{"formula": "monoclinic Cl8KTl2U", "sg": "P2/m", "xc": "r²SCAN+rVV10", "Js [T]": 0.030}
{"formula": "tetragonal AgAl7Sr2", "sg": "P-4m2", "xc": "r²SCAN", "resistivity–mean free path product along the worst axis [×10⁻¹⁶ Ω m²]": 87.4}
{"formula": "monoclinic CaO7Ta2Tl2", "sg": "C2/m", "xc": "HSE06", "calculated energy gap [eV]": 2.83}
{"formula": "hexagonal CuPbSc", "sg": "P-62m", "xc": "r²SCAN+rVV10", "N(E) within ~0.2 eV of EF [states/eV per atom]": 0.178}